DFT results

Ni9Al2Te [P4/mmm] by r2SCAN meta-GGA → distance to the convex hull 75 meV per atom, cohesive energy Ec 4.53 eV per atom, DOS at the Fermi level 0.65 per eV per atom, unrenormalised electronic heat capacity coefficient 18.4 mJ/(mol K²), density ρ 8.49 g/cm³, formation energy per atom including spin-orbit coupling -0.251 eV per atom
CaIn [Pm-3m] by r2SCAN meta-GGA → constant-volume heat capacity at 50 K 24.0 J/(mol K), constant-volume heat capacity at 100 K 39.2 J/(mol K), constant-volume heat capacity at 200 K 46.6 J/(mol K), constant-volume heat capacity at 298 K 48.4 J/(mol K), constant-volume heat capacity at 600 K 49.6 J/(mol K), constant-volume heat capacity at 1000 K 49.8 J/(mol K)
IrRhZn4Si2 [P-6m2] by PBEsol+DMFT → Sommerfeld coefficient 3.400 mJ/(mol K²)
BaY2MgO5 [Immm] by r2SCAN meta-GGA → constant-volume heat capacity at 50 K 32.4 J/(mol K), constant-volume heat capacity at 100 K 84.6 J/(mol K), constant-volume heat capacity at 200 K 153.0 J/(mol K), constant-volume heat capacity at 298 K 183.6 J/(mol K), constant-volume heat capacity at 600 K 212.4 J/(mol K), constant-volume heat capacity at 1000 K 219.6 J/(mol K)
Ca6P3O [Cmc2_1] by r²SCAN+rVV10 → distance to the convex hull 115 meV per atom, cohesive energy Ec 4.26 eV per atom, DOS at the Fermi level 0.30 per eV per atom, unrenormalised electronic heat capacity coefficient 7.1 mJ/(mol K²), density ρ 2.27 g/cm³
Fe2Co8Rh [C2/m] by r2SCAN meta-GGA → distance to the convex hull 99 meV per atom, cohesive energy Ec 4.77 eV per atom, DOS at the Fermi level 0.72 per eV per atom, unrenormalised electronic heat capacity coefficient 18.6 mJ/(mol K²), density ρ 9.08 g/cm³
a-Si23B58N19 (at.%, density 2.611 g/cm³) by r²SCAN+rVV10 (remark: a learned potential made the glass) → vibrational entropy at room temperature 1.200 k_B per atom, zero-point energy per atom 111 meV per atom
Sr2Pd4AgIn3 [P-4m2] by r2SCAN meta-GGA → distance to the convex hull 59 meV per atom, cohesive energy Ec 3.60 eV per atom, DOS at the Fermi level 0.46 per eV per atom, unrenormalised electronic heat capacity coefficient 10.9 mJ/(mol K²), density ρ 7.59 g/cm³
Ta2GaSb3 [P-4m2] by r2SCAN meta-GGA → distance to the convex hull 91 meV per atom, cohesive energy Ec 4.53 eV per atom, DOS at the Fermi level 0.30 per eV per atom, unrenormalised electronic heat capacity coefficient 4.20 mJ/(mol K²), density ρ 10.83 g/cm³, formation energy per atom including spin-orbit coupling -0.132 eV per atom
Sr3Ga2TaO9 [P-3m1] by r2SCAN meta-GGA → distance to the convex hull 57 meV per atom, cohesive energy Ec 5.73 eV per atom, DOS at the Fermi level 0.20 per eV per atom, unrenormalised electronic heat capacity coefficient 7.2 mJ/(mol K²), density ρ 6.61 g/cm³, formation energy per atom including spin-orbit coupling -2.761 eV per atom
Co7Ge [Fm-3m] by PBEsol+DMFT → Sommerfeld coefficient 96.08 mJ/(mol K²)
MgCr5Se8 [F-43m] by r2SCAN meta-GGA → distance to the convex hull 30 meV per atom, cohesive energy Ec 3.71 eV per atom, DOS at the Fermi level 0.44 per eV per atom, unrenormalised electronic heat capacity coefficient 14.7 mJ/(mol K²), density ρ 5.02 g/cm³
Cr5Ir [P4/mmm], -3% biaxial strain in the (001) plane by PBEsol+DMFT → Sommerfeld coefficient 18.732 mJ/(mol K²)
Zr2Al [P6_3/m] by a learned potential, harmonic, at constant volume, without any electrons' part, on a structure that the potential relaxed and DFT didn't → MLIP harmonic CV(298 K) 69.6 J/(mol K)
Zr5Cr [C2/m] by r2SCAN meta-GGA → distance to the convex hull 116 meV per atom, cohesive energy Ec 5.21 eV per atom, DOS at the Fermi level 1.31 per eV per atom, unrenormalised electronic heat capacity coefficient 18.54 mJ/(mol K²), density ρ 6.37 g/cm³
AlB2N3 [Imm2] by DFT (PBEsol) → lowest zone-centre optic mode frequency (negative when imaginary) 349.4 1/cm, direction-averaged CLTE at room temperature 2.504 ppm/K, Grüneisen parameter at room temperature 0.877, isobaric heat capacity Cp at room temperature 67.74 J/(mol K), entropy (298.15 K) 36.420 J/(mol K)